Simulation summary

Formula, Space group, System, Functional, Remark, Result
V2P, Pnma, -, "r²SCAN, with independent particles", -, film's extinction coefficient k at 193 nm 2.56; film's refractive index n at 193 nm 1.93
CoRh4Zn2Ge, P4/mmm, -, DFT (r2SCAN), -, density 10.6 g/cm³
Cu2SOH2, Pmn21, -, DFT (PBEsol), -, computed smallest direct gap 1.135 eV
Zr2AuSb3, P-4m2, -, DFT (r2SCAN), -, "electrons per atom (filled shells, Zr 4d) 3.1; band centre from the Fermi level (filled shells, Zr 4d) -2.21 eV; electrons per atom (filled shells, Au 5d) 9.6; band centre from the Fermi level (filled shells, Au 5d) -5.07 eV; electrons per atom (filled shells, Sb 5s) 1.6; band centre from the Fermi level (filled shells, Sb 5s) -9.44 eV"
Co3PdNi, R3m, "Fe_Co (next to 9 Co and 3 Ni), doped with 16.7% iron", DFT (PBEsol), -, density of states within about 0.4 eV of the Fermi level 1.115 states/eV per atom; spin polarisation near the Fermi level -57.91 %; largest spin moment on one atom 2.570 μB
BaGa2Se4, Cccm, "(001) slab, top layer half a plane of Ba, then Se, from the bulk band edges", r²SCAN+rVV10, -, surface electron affinity 2.08 eV
CrTi2S6, C2/m, -, r²SCAN + SOC, -, magnetic anisotropy constant 0.040 MJ/m³; magnetic anisotropy energy 0.043 meV per magnetic atom; spin magnetisation 0.16 T
Ta2Pd9Ga, P4/mmm, -, DFT (r2SCAN), -, bulk modulus 204 GPa
Al2TaC3, P-3m1, -, DFT (LDA), -, density of states within about 0.2 eV of the Fermi level 0.305 states/eV per atom
NbW3, Immm, at a pressure of 4 GPa, DFT (PBEsol), -, density of states within about 0.2 eV of the Fermi level 0.389 states/eV per atom; mean Fermi velocity 7.936 10⁵ m/s
WRhPt6, I4/mmm, -, DFT (r2SCAN), -, field gradient Vzz (W) -5.18 ×10²¹ V/m²; field gradient's asymmetry (W) 0.00; field gradient Vzz (Rh) -3.36 ×10²¹ V/m²; field gradient's asymmetry (Rh) 0.00
Ti3N, R-3c, -, DFT (r2SCAN), -, root-mean-square Fermi velocity 2.30 10⁵ m/s; plasma frequency along a 2.40 eV; plasma frequency along b 2.40 eV; plasma frequency along c 3.35 eV
ScTaMoIr, F-43m, on the lattice of TiTaMoIr, DFT (PBEsol), -, density of states within about 0.2 eV of the Fermi level 0.886 states/eV per atom; mean Fermi velocity 3.479 10⁵ m/s; shear modulus (Hill average) 110.2 GPa; Young's modulus (Hill average) 289.8 GPa; elastic constant C11 429.0 GPa; elastic constant C12 175.8 GPa
Zr4TaN4, I4/m, (100) surface, r²SCAN+rVV10, -, work function 3.06 eV
Ti2Rh3Zn2, C2/m, -, DFT (r2SCAN), -, resistivity times mean free path along worst axis 22.9 ×10⁻¹⁶ Ω m²
orthorhombic K3SbS4, -, -, r²SCAN and r²SCAN+rVV10, signs depend on the cell's orientation, ions' part of the Pockels coefficient (r13) -0.49 pm/V; ions' part of the Pockels coefficient (r51) 0.16 pm/V; ions' part of the Pockels coefficient (r42) -0.24 pm/V; ions' part of the Pockels coefficient (r23) -1.14 pm/V; ions' part of the Pockels coefficient (r33) -0.27 pm/V